First-principles data

| crystal | space group | method | remark | result |
|---|---|---|---|---|
| cubic Ta6Ni6C | Fd-3m | DFT-PBE | - | cell volume V (104 atoms) 1403 Å³ |
| tetragonal LiBiF4 | I41/a | DFT-PBEsol | - | unit cell volume 312.4 Å³; number of formula units Z 4 |
| Ag2CoGeSe4 | Pmn21 | DFT-PBEsol | not the ground state | volume of the unit cell (Z = 2) 372.4 Å³ |
| tetragonal ordered PtPd5As0.5P0.5 | I4/mmm | DFT-PBEsol | - | unit cell volume (28 atoms) 420.1 Å³; volume per atom 15.00 Å³ |
| orthorhombic Tl2Cu2SnTe4 | Ibam | r2SCAN+rVV10 | - | cell volume V 1066 Å³; number of atoms in the cell 36 |
| orthorhombic Y2Ag4Ga3Si | Amm2 | HSEsol | - | unit cell volume (20 atoms) 376.2 Å³; volume per atom 18.81 Å³ |
| Ca3In | Cmcm | DFT (r2SCAN) | - | volume of the unit cell 580.5 Å³; number of atoms in the cell 16; volume per atom 36.28 Å³ |
| MgZn3Te4 | Amm2 | DFT-PBEsol | - | unit cell volume (16 atoms) 492.4 Å³ |
| hexagonal TaNbCo6 | P-6m2 | DFT-PBEsol | - | unit cell volume 92.78 Å³; number of formula units Z 1; volume per atom 11.60 Å³ |
| tetragonal KAlSiO4 | I-4 | MACE-MPA-0 (machine-learned potential) | - | cell volume V (Z = 2) 224.2 Å³; volume per atom 16.01 Å³ |
| tetragonal ScHfPt6 | P4/mmm | DFT (r2SCAN) | - | unit cell volume (8 atoms) 127.2 Å³; volume per atom 15.90 Å³ |
| orthorhombic SrGa2Al4 | Cmmm | r2SCAN+SOC | - | unit cell volume (Z = 2) 276.1 Å³; volume per atom 19.72 Å³ |
| tetragonal SnCuO2 | P4mm | PBE+D3(BJ) | - | cell volume V (Z = 1) 61.14 Å³ |
| YScV2O8 | I-4 | MS-PBEl | - | unit cell volume (24 atoms) 274.4 Å³ |
| orthorhombic SnMoS4 | Amm2 | HSE06+D3(BJ) | - | unit cell volume (Z = 2) 236.8 Å³; volume per atom 19.73 Å³ |
| tetragonal ordered Al0.25In0.5Ga0.25N | I-4 | DFT (LDA) | - | unit cell volume 203.7 Å³; number of atoms in the cell 16 |
| orthorhombic PdAuSn8 | C222 | DFT (r2SCAN) | - | volume of the conventional unit cell 496.3 Å³; number of atoms in the cell 20; volume per atom 24.82 Å³ |
| triclinic Sr2NpO5(OH) | P1 | DFT (r2SCAN) | - | volume of the unit cell 147.2 Å³; number of atoms in the cell 10; volume per atom 14.72 Å³ |
| Ga-I | - | r2SCAN+D3(BJ) | - | conventional cell volume 152.2 Å³; number of atoms in the cell 8 |
| monoclinic Sr2Pd9Sb3 | C2/c | DFT (r2SCAN) | - | volume of the conventional unit cell 1077 Å³; number of formula units Z 4 |
| La2NiSi3 | Pmm2 | SevenNet-l3i5 (machine-learned potential) | - | conventional cell volume (Z = 1) 125.9 Å³ |
| tetragonal SrMgPF | P4/nmm | DFT (LDA) | - | unit cell volume (8 atoms) 149.5 Å³ |
| tetragonal SrScNiAs2 | I-4m2 | hybrid DFT (HSE06) | - | volume of the conventional unit cell 214.4 Å³; number of formula units Z 2 |
| tetragonal ZrSnO4 | I41md | DFT-PBEsol | - | conventional cell volume 300.6 Å³; number of atoms in the cell 24; volume per atom 12.53 Å³ |